According to r²SCAN+rVV10, tetragonal bismuth oxyselenide (112) grown on tetragonal SrAu₂O₄(101) has a separation work of 1.71 J/m^2, a shortest nearest-neighbor distance across the interface of 2.10 Å and an interface dipole potential of 0.33 eV.
At the r²SCAN+rVV10 level, tetragonal InGaSb₂(100) [zincblende (110)] grown on rhombohedral indium monoselenide (0001) shows a separation work of 0.19 J/m^2, a shortest nearest-neighbor distance across the interface of 3.53 Å and an interface dipole potential of -0.06 eV.
According to r²SCAN+rVV10, cubic barium magnesium tungstate (111) grown on rhombohedral Ba₃As₂O₈(0001) has a separation work of 1.61 J/m^2, a shortest nearest-neighbor distance across the interface of 2.26 Å and an interface dipole potential of 0.690 eV.
At the r²SCAN+rVV10 level, tetragonal zinc tin arsenide (100) grown on monoclinic hafnium triselenide (101) shows a separation work of 0.72 J/m^2, a shortest nearest-neighbor distance across the interface of 2.40 Å and an interface dipole potential of -0.33 eV.
At the r²SCAN+rVV10 level, tetragonal calcium peroxide (001) grown on trirutile magnesium antimonate (001), coincidence cell 2 shows a separation work of 1.24 J/m^2, a shortest nearest-neighbor distance across the interface of 2.37 Å and an interface dipole potential of -1.55 eV.
At the r²SCAN+rVV10 level, Pnnm In4Se3(010) on R-3m Cs2O(10-14) shows a separation work of 0.523 J/m^2, a shortest nearest-neighbor distance across the interface of 2.02 Å and an interface dipole potential of 2.34 eV.
At the r²SCAN+rVV10 level, tungsten(110) on Mo-terminated molybdenum monocarbide (0001) shows an ideal work of separation (W_sep) of 6.19 J/m^2, a work of adhesion (capped at twice the metal surface energy) of 6.19 J/m^2, a contact angle θ of 54.4 degrees and an interfacial spacing d of 2.33 Å.
At the r²SCAN+rVV10 level, fcc gold(110) grown on cubic FeCo(110) shows a separation work of 3.30 J/m^2, a shortest nearest-neighbor distance across the interface of 2.58 Å and a work function of Au minus that of FeCo of 0.06 eV.
According to r²SCAN+rVV10, Pnma SrSnO3(001) on F-43m ZnSe(110) has a separation work of 1.17 J/m^2, a shortest nearest-neighbor distance across the interface of 1.99 Å and an interface dipole potential of -1.17 eV.
At the r²SCAN+rVV10 level, trigonal platinum diselenide (0001) grown on cubic boron arsenide (110) (remark: this method failed a lab check: work of separation) shows a separation work of 0.34 J/m^2.
According to r²SCAN+rVV10, A15 Nb₃Au(100) grown on tetragonal diiron boride (001) has a separation work of 4.77 J/m^2, a shortest nearest-neighbor distance across the interface of 2.25 Å and a work function of Nb₃Au minus that of Fe₂B of -0.85 eV.
At the r²SCAN+rVV10 level, double-layer RhSe (remark: this method failed a lab check: work of separation) shows an interfacial work of separation of 0.532 J/m^2.